Computed values

La$_{2}$CI$_{2}$ (space group P$\bar{3}$m1); PBE; unit cell volume 173.4 Å³; number of formula units Z 1
SiC (space group P$\bar{6}$m2); LDA; unit-cell volume 52.87 Å³; number of formula units Z 2; volume per atom 13.22 Å³
Hf3Co4Ge4 (space group Immm); PBEsol; unit cell volume (22 atoms) 316.2 Å³
Rb2Na2TiSe4 (space group C222); PBEsol; conventional cell volume (Z = 2) 605.8 Å³
Ti2W2Rh (space group I4/mmm); r2SCAN; volume of the unit cell (Z = 2) 153.9 Å³
Ru$_{2}$ThSi$_{2}$ (space group I4/mmm); r2SCAN+rVV10; volume of the conventional unit cell (Z = 2) 171.2 Å³
VMn2 (space group Fd-3m); PBEsol; cell volume V (Z = 8) 273.8 Å³
InBTeF4 (space group F-43m); PET-MAD-S 1.6 (machine-learned potential); cell volume 427.8 Å³; number of atoms in the cell 28; volume per atom 15.28 Å³
Ba2CdSe2F2 (space group P-4m2); HSE06; unit cell volume (7 atoms) 176.3 Å³; volume per atom 25.18 Å³
AlScN$_{2}$ (space group Cm); LAK; unit-cell volume 243.4 Å³; number of formula units Z 6
IrFe$_{3}$Ba$_{2}$As$_{4}$ (space group C222); PBEsol; unit cell volume 387.4 Å³; number of formula units Z 2
Cu$_{2}$La (space group P6/mmm); PBEsol; unit cell volume 59.37 Å³; number of atoms in the cell 3
GeSi3 (space group Cm); HISS; conventional cell volume 327.4 Å³; number of formula units Z 4; volume per atom 20.46 Å³
HgS (space group C2); r2SCAN+D3(BJ); volume of the conventional unit cell 288.8 Å³; number of atoms in the cell 12
PdBaSbO6 (space group P312); LDA; unit-cell volume 134.1 Å³; number of formula units Z 1
ZrSc$_{2}$Y$_{2}$P$_{3}$ (space group P2$_{1}$/m); r2SCAN; unit cell volume (32 atoms) 646.1 Å³
C$_{14}$H$_{8}$Fe$_{2}$N$_{6}$O$_{4}$S$_{4}$ (space group P$\bar{1}$); r2SCAN+D3(BJ); unit cell volume (Z = 1) 478.0 Å³
SiGe (space group P$\bar{3}$m1); rSCAN; unit cell volume 85.56 Å³; number of atoms in the cell 4
TiSrO$_{3}$ (space group P4mm); MACE-MPA-0 (machine-learned potential); cell volume (Z = 1) 61.72 Å³
K$_{2}$SbNbO$_{6}$ (space group P4/mmm); PBEsol; cell volume 126.2 Å³; number of formula units Z 1
PtLa$_{2}$SiO$_{6}$ (space group R$\bar{3}$); MACE-MPA-0 (machine-learned potential); unit cell volume (hexagonal axes, 30 atoms) 379.6 Å³; volume per atom 12.65 Å³
ordered In0.5Ga0.25Al0.25P (space group Fmm2); PET-OMat-S (machine-learned potential); cell volume V 1501 Å³; number of atoms in the cell 64; volume per atom 23.45 Å³
Au$_{4}$Ca$_{4}$As$_{3}$P (space group Fmm2); r2SCAN+SOC; volume of the conventional unit cell 1065 Å³; number of atoms in the cell 48
Sn$_{8}$NiRu (space group I$\bar{4}$c2); vdW-DF-cx; cell volume 920.1 Å³; number of atoms in the cell 40
Cu$_{6}$AgGe (space group P$\bar{6}$m2); PBEsol; cell volume V (Z = 1) 99.79 Å³; volume per atom 12.47 Å³
rutile (TiO$_{2}$); MACE-MPA-0 (machine-learned potential); volume of the conventional unit cell 64.08 Å³; number of formula units Z 2
HfPd4Au (space group F-43m); MACE-MPA-0 (machine-learned potential); unit cell volume 404.4 Å³; number of formula units Z 4
CdSnSe$_{2}$ (space group P$\bar{4}$m2); r2SCAN; volume of the conventional unit cell (Z = 2) 263.1 Å³; volume per atom 32.88 Å³
HgMg$_{3}$O$_{4}$ (space group Cmmm); PBEsol; conventional cell volume 172.5 Å³; number of formula units Z 2; volume per atom 10.78 Å³
HgInAuAg$_{5}$Mg$_{4}$ (space group P2/m); PBEsol; unit cell volume (12 atoms) 215.6 Å³
stillwellite-type SrBPO$_{5}$; r2SCAN; conventional cell volume (24 atoms) 278.4 Å³; volume per atom 11.60 Å³
LiMgN (space group Pnma); PBEsol; cell volume V 124.2 Å³; number of atoms in the cell 12